{"formula": "HfCo4Ga3", "sg": "P4/mmm", "xc": "MACE-MPA-0 (machine-learned potential)", "volume [Å^3/atom]": 13}
{"formula": "SrAsH", "sg": "R3m", "case": "-1.5% biaxial strain in the (0001) plane", "xc": "r2SCAN meta-GGA", "harmonic average of the effective mass of holes over crystal directions [m_0]": 0.289, "median optical transition energy [eV]": 4.600, "E_strained − E_unstrained [meV atom⁻¹]": 2.588, "mean in-plane stress σ∥ (positive = tensile) [GPa]": -1.190}
{"formula": "ZrNbMo2Cr4C4", "sg": "I4mm", "xc": "DFT (PBEsol)", "calculated band gap [eV]": 0.0}
{"formula": "AgPdRhF6", "sg": "P42nm", "xc": "r2SCAN shifted to the HSE06 gap", "calculated absorption onset relative to the band gap [eV]": 0.01, "direct absorption edge (α = 10 μm⁻¹) [eV]": 2.11, "absorption coefficient at 589 nm from direct transitions [per μm]": 9.4, "ideal solar cell efficiency η (thickness L = 0.5 μm, direct absorption) [%]": 22.7}
{"formula": "α-LiAlH4", "sg": "P2_1/c", "case": "element: Al, hole: whole", "xc": "r2SCAN, with a whole hole", "Al K-edge E0 (first inflection, FCH) [eV]": 1562.3, "Al K-edge first-peak energy with a full core hole [eV]": 1562.7, "σ_abs at the first Al K-edge XAS peak (FCH) [Mb]": 0.450, "Al K-edge XAS energy at maximum intensity, E_max (FCH) [eV]": 1562.7}
{"formula": "TlCr4VS8", "sg": "Cm", "xc": "r2SCAN meta-GGA", "Pugh's ratio B/G": 1.58, "longitudinal elastic wave velocity (vl) [km s⁻¹]": 4.97, "transverse speed of sound [km s⁻¹]": 2.91, "average speed of sound [km s⁻¹]": 3.23, "θD [K]": 363, "minimum lattice thermal conductivity [W/(m K)]": 0.86}
{"formula": "RbKH", "sg": "R-3m", "xc": "r2SCAN+rVV10", "nearest-neighbour K–H distance [Å]": 2.92, "nearest-neighbour Rb–H distance [Å]": 3.03, "shortest K–K distance [Å]": 4.30}
{"formula": "KInBr4", "sg": "Pnna", "xc": "r2SCAN+rVV10", "average QTAIM charge of K [e]": 0.86, "average QTAIM charge of In [e]": 1.46, "average QTAIM charge of Br [e]": -0.58}
{"formula": "Na2W4O13", "sg": "C2/m", "xc": "r2SCAN + SOC", "Seebeck coefficient S of the undoped material at 900 K [uV/K]": -600}
{"formula": "CoMnO4", "sg": "Pmc21", "case": "at 600 K", "xc": "r2SCAN+U+rVV10", "cubic anharmonic force as a percentage of the harmonic force at classical thermal displacements": 18, "percentage contribution of four-phonon processes to the scattering of heat-carrying phonons": 8, "percentage of lattice thermal conductivity from wave-like tunnelling": 1}
{"formula": "BaIr4Sn6", "sg": "I-42m", "xc": "r2SCAN meta-GGA", "elastic shear modulus [GPa]": 51.2, "Young's modulus of elasticity [GPa]": 135, "Poisson's ratio σ": 0.32, "crystal density [g/cm3]": 11, "bulk modulus under hydrostatic loading [GPa]": 123, "universal anisotropy": 3.2}
{"formula": "CaBiGaO5", "sg": "C2/c", "xc": "r2SCAN meta-GGA", "zz component of the Ca electric-field-gradient tensor in its principal axis system [×10²¹ V/m²]": 6.49, "EFG asymmetry parameter η at the Ca site": 0.23, "Ca quadrupolar coupling magnitude [MHz]": 6.40, "highest Ca NQR frequency [MHz]": 1.36, "zz component of the Bi electric-field-gradient tensor in its principal axis system [×10²¹ V/m²]": 7.46, "EFG asymmetry parameter η at the Bi site": 0.31}
{"formula": "Sr3Pd3Ga8", "sg": "Immm", "xc": "r2SCAN meta-GGA", "volume [Å^3/atom]": 20}
{"formula": "Na4SiCN4", "sg": "C2/m", "xc": "HSE12s", "ΔH_mix relative to Na2CN2 (C2/m) and Na2SiN2 (C2/m) [meV atom⁻¹]": 23.14}
{"formula": "La11Y5O24", "sg": "C2", "xc": "HSE06 hybrid DFT", "ε∞": 3.69, "n": 1.92, "birefringence magnitude": 0.002, "sub-bandgap reflectance": 0.099, "αe [Å³ per formula unit]": 78.1}
{"formula": "Sr2IrCd", "sg": "Cm", "case": "+2.25% biaxial strain in the (001) plane", "xc": "optB88-vdW", "electronic density of states near the Fermi level (within about 0.2 eV) [states/eV per atom]": 0.702, "⟨vF⟩ [10⁵ m/s]": 3.690, "E_strained − E_unstrained [meV atom⁻¹]": 9.583, "mean in-plane stress σ∥ (positive = tensile) [GPa]": 1.821}
{"formula": "CrFe4Rh", "sg": "F-43m", "case": "+0.75% biaxial strain in the (001) plane", "xc": "PBEsol+DMFT", "calculated band gap [eV]": 0.0}
{"formula": "Sr5CaS6", "sg": "C2/m", "xc": "HSE06 hybrid DFT", "calculated smallest valence-to-conduction band separation at the same k-point [eV]": 3.91, "calculated Eg (with SOC) [eV]": 3.40}
{"formula": "Zr3Co2Ru", "sg": "Cmmm", "xc": "r2SCAN meta-GGA", "unscreened free-carrier plasma energy ħω_p [eV]": 4.55, "minimum Drude plasma frequency over polarization directions [eV]": 4.08, "lowest bulk plasmon energy [eV]": 13.57, "αs (opaque sample) [%]": 47, "visible transmittance T_vis at a film thickness of 10 nm [%]": 21, "hyperbolic bandwidth [eV]": 0.00}
{"formula": "beta-ZrSi", "case": "-1.2% uniaxial strain along [010]", "xc": "DFT-LDA", "electronic density of states near the Fermi level (within about 0.2 eV) [states/eV per atom]": 0.289}
{"formula": "Ti2Ir2In", "sg": "P4/mbm", "xc": "r2SCAN meta-GGA", "resistivity–mean free path product along the worst axis [×10⁻¹⁶ Ω m²]": 16.9}
{"formula": "YCmS3", "sg": "Cmcm", "xc": "r2SCAN shifted to the HSE06 gap", "a-axis refractive index at 589 nm": 2.86, "refractive index along the b axis at 589 nm": 2.77, "refractive index at 589 nm for light polarized along c": 2.72}
{"formula": "Pm-3m PrB6(111) on P-3m1 La2O3(0001), fit 2", "xc": "r2SCAN+rVV10 with HSE06 band edges", "remark": "this method failed a lab check: a barrier's change between two metals on one substrate; 4f levels left out", "Schottky barrier height for electrons [eV]": 1.76, "Schottky barrier height for holes [eV]": 3.51}
{"formula": "Nb3RhN", "sg": "Cmcm", "xc": "r2SCAN meta-GGA", "formation energy per atom [eV/atom]": -0.7}